Computed values

Al2Mg2O5 (No. 194) / HSE06+BSE / reflectance at 589 nm 7.833 % / optical constant n at 589 nm 1.777
GaAl2Sb2As (No. 107) / DFT-PBEsol / reflectance at 589 nm 70.27 % / optical constant n at 589 nm 3.832 / k at 589 nm 5.312 / optical constant n at 193 nm 0.662 / k at 193 nm 2.437
GaNbZr (No. 129) / SG4 / reflectance at 589 nm 49.18 % / optical constant n at 589 nm 3.330 / k at 589 nm 2.731 / optical constant n at 193 nm 1.809 / k at 193 nm 1.919
NbHfSi2C4 (No. 156) / DFT-r2SCAN / reflectance at 589 nm 28.01 % / optical constant n at 589 nm 2.932 / k at 589 nm 0.910 / optical constant n at 193 nm 2.804 / k at 193 nm 2.130
LiCo2Zr2 (No. 71), under uniaxial strain of -2% in the [010] direction / DFT-PBEsol / reflectance at 589 nm 53.25 % / optical constant n at 589 nm 3.284 / k at 589 nm 3.122 / optical constant n at 193 nm 0.759 / k at 193 nm 2.106
Zr4RhCu (Cmmm) / DFT-r2SCAN / reflectance at 589 nm 62.98 % / optical constant n at 589 nm 3.140 / k at 589 nm 4.097 / optical constant n at 193 nm 1.091 / k at 193 nm 2.164
Cu2CaAs2 (No. 129) / DFT (LDA) / reflectance at 589 nm 43.01 % / optical constant n at 589 nm 3.479 / optical constant n at 193 nm 1.759 / k at 193 nm 2.174
rhombohedral perovskite potassium niobate / DFT-HSE06 (remark: doubtful: two programs disagree under PBEsol) / reflectance at 589 nm 12.91 % / optical constant n at 193 nm 2.449 / k at 193 nm 1.149; vs expt.: KNbO3 (Amm2): refractive index = 2.3